crystal, symmetry, method, volume of the unit cell (hexagonal axes) [Å³], number of atoms in the cell, volume per atom [Å³]
Hf3TaO, R-3m, DFT (r2SCAN), 260.0, 15, 17.33